Task: estimate the r²SCAN result for GdNiAl₂ intermetallic (space group No. 63).
Answer: shear modulus G 54 GPa and tensile modulus 135 GPa

Task: estimate the r²SCAN+U result for rubidium potassium neptunium chloride (RbKNp₂Cl₈) (space group No. 2).
Answer: distance to the convex hull 89 meV/atom and ρ 3.46 g/cm3